First-principles data

* AgSn2Sb3 [Cm]: DFT (PBEsol) cell volume 802.0 Å³, number of atoms in the cell 24, volume per atom 33.42 Å³
* Zn2SnGeN4 [Pc]: DFT (PBEsol) unit-cell volume 197.6 Å³, number of formula units Z 2
* In3Al3As5Sb [Cm]: r2SCAN meta-GGA cell volume V (Z = 2) 637.0 Å³, volume per atom 26.54 Å³
* YNiZn4 [P6_3/mmc]: r2SCAN meta-GGA unit-cell volume (Z = 2) 188.6 Å³
* CsTlSiS3 [C2/m]: r2SCAN+rVV10 cell volume (Z = 4) 708.2 Å³
* 10H-SiC [P3m1]: DFT-LDA volume of the conventional unit cell 204.3 Å³, number of formula units Z 10
* TiTaAl [P63/mmc]: DFT (PBEsol) cell volume 97.54 Å³, number of atoms in the cell 6
* corundum-type Ti2O3 [R-3c]: DFT (PBE) cell volume (hexagonal axes) 316.4 Å³, number of atoms in the cell 30, volume per atom 10.55 Å³
* Hf3ZrGeSi [C2]: DFT (PBEsol) unit cell volume 223.7 Å³, number of formula units Z 2
* HfTiZr2O8 [P1]: PET-MAD-S 1.6 (machine-learned potential) volume of the conventional unit cell (12 atoms) 136.8 Å³
* GaAl2As3 [I-4m2]: DFT (PBE) unit-cell volume 284.7 Å³, number of atoms in the cell 12
* RbICl2 [P6_3/mmc]: r2SCAN+D3(BJ) volume of the unit cell 364.5 Å³, number of formula units Z 2
* Pb5S4Se [Immm]: MACE-MPA-0 (machine-learned potential) cell volume 557.3 Å³, number of formula units Z 2, volume per atom 27.86 Å³
* Cs2KRbO4Cl2 [Cm]: r2SCAN meta-GGA unit-cell volume 564.6 Å³, number of formula units Z 2, volume per atom 28.23 Å³
* AlV [P-6m2]: MACE-MPA-0 (machine-learned potential) unit cell volume (2 atoms) 29.24 Å³
* LaCe2Cu4Si4 [Immm]: r2SCAN meta-GGA unit cell volume 414.7 Å³, number of atoms in the cell 22, volume per atom 18.85 Å³